Simulation summary

SOGGA run on TiIr3O8 (R-3, rhombohedral) finished: unit cell volume (hexagonal axes, Z = 3) = 344.2 Å³
HSE06 run on Rh2CdIn3 (Fmmm, orthorhombic) finished: unit cell volume = 503.9 Å³, number of formula units Z = 4
r2SCAN run on MgBiAsO4 (Cm) finished: unit cell volume (Z = 2) = 201.4 Å³, volume per atom = 14.39 Å³
SOGGA run on Ba4AsBr5 (Immm) finished: unit cell volume = 769.0 Å³, number of formula units Z = 2